DFT results

[DFT-PBEsol] VTaCN (P-6m2): wavenumber of the lowest-lying optical phonon at the Brillouin zone centre (negative if imaginary) = 211.9 cm⁻¹, phonon-limited in-plane resistivity ρab at 300 K = 30.39 micro-ohm cm, c-axis ρe-ph at 300 K = 12.02 micro-ohm cm, electron-phonon mass enhancement parameter λ = 0.690, electronic mean free path at T = 300 K = 4.693 nm